Calculated properties

DFT (r2SCAN) run on monoclinic CuPtSe₄ (space group P2/m) finished: convex hull distance ΔE_hull = 63 meV per atom, E_coh = 3.51 eV atom⁻¹, DOS(EF) = 0.42 per eV per atom, unenhanced Sommerfeld coefficient γ = 5.88 mJ/(mol K²), ρ = 7.64 g/cc, formation energy per atom including spin-orbit coupling = -0.228 eV atom⁻¹
PBEsol+DMFT run on tetragonal Fe₂Ru₉Cu (space group P4/mmm), +0.75% biaxial strain parallel to (001) finished: coefficient of the T-linear term in the electronic heat capacity = 50.05 mJ/(mol K²)
PBEsol+DMFT run on rhombohedral Mo₃W₃Si₂ (space group R32), -1% biaxial strain parallel to (0001) finished: coefficient of the T-linear term in the electronic heat capacity = 8.784 mJ/(mol K²)
DFT (r2SCAN) run on hexagonal AgZn₅ (space group P-62m) finished: convex hull distance ΔE_hull = 0.0 meV per atom, E_coh = 1.74 eV atom⁻¹, DOS(EF) = 0.14 per eV per atom, unenhanced Sommerfeld coefficient γ = 1.98 mJ/(mol K²), ρ = 8.30 g/cc
DFT (r2SCAN) run on YSc2Cu (space group Cmcm) finished: convex hull distance ΔE_hull = 39 meV per atom, E_coh = 4.13 eV atom⁻¹, DOS(EF) = 0.70 per eV per atom, unenhanced Sommerfeld coefficient γ = 6.60 mJ/(mol K²), ρ = 4.34 g/cc
DFT (r2SCAN) run on hexagonal La₃IrPt₂Ga₃ (space group P-62m) finished: convex hull distance ΔE_hull = 0.0 meV per atom, E_coh = 5.34 eV atom⁻¹, DOS(EF) = 0.51 per eV per atom, unenhanced Sommerfeld coefficient γ = 10.80 mJ/(mol K²), ρ = 10.35 g/cc, formation energy per atom including spin-orbit coupling = -1.015 eV atom⁻¹
PBEsol+DMFT run on tetragonal Sc₄HfTiIn₆ (space group I4/mmm), ε_biax = +2.25% in the (001) plane, all other strains zero finished: coefficient of the T-linear term in the electronic heat capacity = 36.49 mJ/(mol K²)
DFT (r2SCAN) run on orthorhombic CuAgZn₃ (space group Pnma) finished: convex hull distance ΔE_hull = 55 meV per atom, E_coh = 2.27 eV atom⁻¹, DOS(EF) = 0.22 per eV per atom, unenhanced Sommerfeld coefficient γ = 2.55 mJ/(mol K²), ρ = 8.70 g/cc